{"formula": "rhombohedral rubidium plutonium fluoride RbPuF6", "sg": "R-3", "xc": "r²SCAN+U", "minimum Pu–F interatomic distance [Å]": 2.06, "minimum Rb–F interatomic distance [Å]": 2.95}
{"formula": "rhombohedral magnesium niobium nitride Mg5Nb3N8", "sg": "R-3m", "xc": "r²SCAN", "minimum Nb–N interatomic distance [Å]": 2.12, "minimum Mg–N interatomic distance [Å]": 2.18}
{"formula": "cubic potassium thallium plutonium oxide K2TlPuO6", "sg": "Fm-3m", "xc": "r²SCAN", "minimum Pu–O interatomic distance [Å]": 1.99, "minimum Tl–O interatomic distance [Å]": 2.24, "minimum K–O interatomic distance [Å]": 2.99}
{"formula": "orthorhombic lanthanum gold silicide La2Au5Si3", "sg": "Ibam", "xc": "r²SCAN", "minimum Au–Si interatomic distance [Å]": 2.42, "minimum La–Au interatomic distance [Å]": 3.32}